Calculated properties

When Y6SbAs3P2 in C2/m is calculated with r2SCAN, the formation enthalpy is -1.74 eV atom⁻¹.
When a single gallium impurity atom in VGe₂ in P6₂22 is calculated with r2SCAN (remark: it replaces Ge), the E_sol at the solubility limit is -0.06 eV and the solute relaxation volume is -0.4 Å³ per solute atom.
When Cs2AgF4 in Cmce is calculated with r2SCAN, the calculated Eg (direct) is 1.32 eV.
We ran HSE06 on SnPbGe₂Si₂ in P1̄ and found that its volume is 26.1 Å³ per atom.
When Y₂GaSbO₇ in Imma is calculated with r2SCAN, the static relative permittivity is 19.7.
When Sc₂FeRuRh₄B₂ in P4/mbm is calculated with r2SCAN, the ħω_p is 2.86 eV, the root-mean-square Fermi velocity is 4.29 ×10⁵ m/s, the ρ0 × λ is 27.3 ×10⁻¹⁶ Ω m², the lowest plasma frequency ωp is 2.49 eV, the largest principal value of ωp is 3.49 eV and the product of resistivity and electron mean free path along the most favourable axis is 17.9 ×10⁻¹⁶ Ω m².
We ran r2SCAN on Cu2Al2TeSe3 in C2 and found that its frequency of the highest polar LO mode is 374 1/cm.
We ran r2SCAN on Al₂SbO₆ in P4₂/mnm and found that its Al RMS displacement per axis at 0 K is 0.045 Å, its Sb RMS displacement per axis at 0 K is 0.029 Å and its O RMS displacement per axis at 0 K is 0.051 Å.
We ran rev-vdW-DF2 on Zr₂TiTaS₈ in P3̄m1 and found that its DOS within ~0.4 eV of EF is 0.309 states/eV per atom.
When SrVO₃ in I4/mcm is calculated with r2SCAN+U, the E above hull is 0.0 meV/atom and the mass density is 5.39 g/cm^3.
When CaMgSnF₆ in P312 is calculated with r2SCAN, the electron eff. mass (ab plane) is 0.97 m0 and the electron effective mass along c is 0.70 m0.
When K₄NiP₂S₈ in P1̄ is calculated with MACE-MPA-0+D3(BJ) (machine-learned potential), the minimum optical phonon frequency ω_min at the Γ point (imaginary modes negative) is 27.82 1/cm.